First-principles data

Q: What does DFT-r2SCAN give for Cu3 O6 W1 (space group Pa-3)?
A: The size of the spin moment per copper atom with spin-orbit interaction included is 0.61 Bohr magnetons.

Task: estimate the r²SCAN+rVV10 result for NpO2(IO3)2 (space group P21/c).
Answer: size of the spin moment per neptunium atom with spin-orbit interaction included 0.72 Bohr magnetons and total m$_s$ (with SOC) 0.91 μB per formula unit

Task: estimate the DFT-r2SCAN result for Pd14PtBi (space group Amm2).
Answer: size of the spin moment per platinum atom with spin-orbit interaction included 0.11 Bohr magnetons and total m$_s$ (with SOC) 2.28 μB per formula unit

Task: estimate the r²SCAN+rVV10 result for InPuSnBr6 (space group P-31c).
Answer: size of the spin moment per plutonium atom with spin-orbit interaction included 4.64 Bohr magnetons and total m$_s$ (with SOC) 4.86 μB per formula unit

Task: estimate the DFT-r2SCAN result for Am1 Ce2 O6 (space group P-3m1).
Answer: size of the spin moment per americium atom with spin-orbit interaction included 4.58 Bohr magnetons and total m$_s$ (with SOC) 4.83 μB per formula unit

Task: estimate the DFT-r2SCAN result for Ir1 Li6 O6 Tl1 (space group R-3m).
Answer: size of the spin moment per iridium atom with spin-orbit interaction included 0.76 Bohr magnetons and size of the spin moment per oxygen atom with spin-orbit interaction included 0.09 Bohr magnetons

Task: estimate the r²SCAN+rVV10 result for Cl4 F2 Rb2 Re1 (space group C2/m).
Answer: size of the spin moment per rhenium atom with spin-orbit interaction included 1.34 Bohr magnetons

Q: What does r²SCAN+U give for F6 Fe1 Tl2 V1 (space group I4/mmm)?
A: The size of the spin moment per iron atom with spin-orbit interaction included is 3.45 Bohr magnetons and the size of the spin moment per vanadium atom with spin-orbit interaction included is 2.28 Bohr magnetons.

Q: What does r²SCAN+U give for Br6 Cs3 Pu1 (space group P2$_1$/c)?
A: The size of the spin moment per plutonium atom with spin-orbit interaction included is 4.64 Bohr magnetons and the total m$_s$ (with SOC) is 4.86 μB per formula unit.

Q: What does DFT-r2SCAN give for Cm$_2$H$_4$Se (space group R-3m)?
A: The magnitude of the Cm spin magnetic moment with spin-orbit coupling is 6.08 Bohr magnetons.

Q: What does DFT-r2SCAN give for ScNi2Pt (space group P4/mmm)?
A: The size of the spin moment per nickel atom with spin-orbit interaction included is 0.41 Bohr magnetons and the total m$_s$ (with SOC) is 0.66 μB per formula unit.

Q: What does r²SCAN+rVV10 give for Br6 Cd1 Np1 (space group C2/m)?
A: The size of the spin moment per neptunium atom with spin-orbit interaction included is 2.81 Bohr magnetons.

Task: estimate the r²SCAN+U result for BaFe4Sb2O12 (space group I4/m).
Answer: size of the spin moment per iron atom with spin-orbit interaction included 3.95 Bohr magnetons

Task: estimate the DFT-r2SCAN result for TaVC2 (space group R-3m).
Answer: size of the spin moment per vanadium atom with spin-orbit interaction included 0.55 Bohr magnetons

Q: What does DFT-r2SCAN give for Nb2 Sn1 Ti1 (space group P4$_2$/mmc)?
A: The size of the spin moment per titanium atom with spin-orbit interaction included is 0.69 Bohr magnetons and the total m$_s$ (with SOC) is 1.18 μB per formula unit.

Task: estimate the DFT-r2SCAN result for Pt3 Rh3 V2 (space group Pm).
Answer: size of the spin moment per vanadium atom with spin-orbit interaction included 0.51 Bohr magnetons, size of the spin moment per rhodium atom with spin-orbit interaction included 0.29 Bohr magnetons and total m$_s$ (with SOC) 0.08 μB per formula unit